Simulation summary

## NaCl-type manganese telluride
r²SCAN+rVV10 results
density: 6.24 g/cm³
experiment: MnTe (α, NiAs type, P63/mmc): density = 6.062 g/cm³ (298 K, X-ray unit cell volume)

## hexagonal AgRh(CO3)2 (P6_3/m)
DFT-r2SCAN results
density: 5.00 g/cm³
energy above competing phases: 2 meV/atom
cohesive energy: 5.16 eV/atom

## orthorhombic CsAgSb (Cmcm)
DFT-r2SCAN results
density: 4.82 g/cm³
energy above competing phases: 73 meV/atom
cohesive energy: 2.37 eV/atom

## orthorhombic RbKPdTe2 (Imm2)
r²SCAN+rVV10 results
density: 4.54 g/cm³
energy above competing phases: 42 meV/atom
cohesive energy: 3.13 eV/atom

## NaPrTc2O6 (R32)
DFT-r2SCAN results
density: 6.38 g/cm³
energy above competing phases: -16 meV/atom

## Ruddlesden–Popper Cs2SnI4
r²SCAN+rVV10 results
density: 4.17 g/cm³
energy above competing phases: 32 meV/atom
cohesive energy: 2.80 eV/atom

## monoclinic Ca3Mn2B10 (P2/m), no spin
DFT-r2SCAN results
density: 3.71 g/cm³
cohesive energy: 5.23 eV/atom
states at Fermi level: 0.27 per eV per atom

## cubic MnIr3 (Pm-3m)
DFT-PBE results
density: 18.83 g/cm³
energy above competing phases: -1 meV/atom
cohesive energy: 6.64 eV/atom
states at Fermi level: 0.88 per eV per atom

## La2Pd3Ge5 (Ibam)
DFT-r2SCAN results
density: 8.15 g/cm³
energy above competing phases: -24 meV/atom
cohesive energy: 4.78 eV/atom
states at Fermi level: 0.36 per eV per atom

## hexagonal Y3CHSe2 (P6_3/mmc)
DFT-r2SCAN results
density: 5.54 g/cm³
cohesive energy: 5.42 eV/atom

## cubic CoRuAl2 (Fm-3m)
DFT-r2SCAN results
density: 7.21 g/cm³
energy above competing phases: -16 meV/atom
cohesive energy: 5.19 eV/atom
states at Fermi level: 0.32 per eV per atom

## orthorhombic TlPbF3 (Pnma)
r²SCAN+rVV10 results
density: 8.43 g/cm³
energy above competing phases: 49 meV/atom
cohesive energy: 3.88 eV/atom

## LiMo3Se6 (P-3m1)
PBE+D3(BJ) results
density: 6.961 g/cm³
mean distance to the nearest neighbour: 2.557 Å
lattice constant a: 3.284 Å
lattice constant c: 19.63 Å
mean distance from the Mo site to its 6 nearest neighbours: 2.558 Å

## tetragonal Pd5InSb (P4/mmm)
DFT-r2SCAN results
density: 10.55 g/cm³
energy above competing phases: -19 meV/atom
cohesive energy: 4.15 eV/atom
states at Fermi level: 0.17 per eV per atom

## LiCuAs2 (P21/c)
DFT-r2SCAN results
density: 5.21 g/cm³
energy above competing phases: 133 meV/atom
cohesive energy: 3.00 eV/atom
states at Fermi level: 0.08 per eV per atom

## orthorhombic Mn6FeIrGe (Pmn2_1)
DFT-r2SCAN results
density: 8.74 g/cm³
cohesive energy: 4.08 eV/atom

## cubic DyRh2In (Fm-3m)
DFT-PBE results
density: 10.96 g/cm³
energy above competing phases: -79 meV/atom
states at Fermi level: 0.33 per eV per atom

## rhombohedral Ba2Si2O5Cl2 (R32)
optB86b-vdW results
density: 3.81 g/cm³
energy above competing phases: 46 meV/atom

## Li2MgCl4 (Pc)
DFT-PBEsol results
density: 1.80 g/cm³

## triclinic Mn3Fe3W2O12 (P1)
r²SCAN+U results
density: 6.53 g/cm³
energy above competing phases: 40 meV/atom

## trigonal KSr2NCl2 (P-3m1)
DFT-r2SCAN results
density: 3.32 g/cm³
cohesive energy: 3.81 eV/atom

## tetragonal BaSrCa2 (P4/mmm)
DFT-r2SCAN results
density: 2.44 g/cm³
states at Fermi level: 1.62 per eV per atom

## tetragonal KCdAs (P4/nmm)
DFT-PBEsol results
density: 4.670 g/cm³
mean distance to the nearest neighbour: 2.988 Å
lattice constant a: 4.519 Å
lattice constant c: 7.885 Å
mean distance from the As site to its 4 nearest neighbours: 2.791 Å

## FeCrCl4 (P21212)
r²SCAN+U+rVV10 results
density: 3.23 g/cm³
energy above competing phases: 22 meV/atom